## MoS2 on PtTeS
HSE06 with r²SCAN's spin-orbit shift results
computed energy gap of PtTeS: 1.23 eV
computed energy gap of MoS2: 2.07 eV

## molybdenum diselenide/SnSb2Te4 heterobilayer
HSE06 with r²SCAN's spin-orbit shift results
computed energy gap of SnSb2Te4: 0.585 eV
computed energy gap of MoSe2: 1.79 eV

## tin disulfide/germanium monosulfide heterobilayer
HSE06 with r²SCAN's spin-orbit shift results
computed energy gap of GeS: 2.38 eV
computed energy gap of SnS2: 2.46 eV

## ZrNI on WSSe
HSE06 with r²SCAN's spin-orbit shift results
computed energy gap of WSSe: 1.90 eV
computed energy gap of ZrNI: 1.17 eV

## MoSi2N4 on MoSSe
HSE06 with r²SCAN's spin-orbit shift results
computed energy gap of MoSSe: 1.938 eV
computed energy gap of MoSi2N4: 2.396 eV

## hafnium nitride bromide/indium monoselenide heterobilayer
HSE06 with r²SCAN's spin-orbit shift results
computed energy gap of InSe: 2.39 eV
computed energy gap of HfNBr: 2.97 eV

## platinum diselenide/MoSSe heterobilayer
HSE06 with r²SCAN's spin-orbit shift results
computed energy gap of MoSSe: 1.94 eV
computed energy gap of PtSe2: 1.74 eV

## indium oxybromide/WSeTe heterobilayer
HSE06 with r²SCAN's spin-orbit shift results
computed energy gap of WSeTe: 1.49 eV
computed energy gap of InOBr: 3.65 eV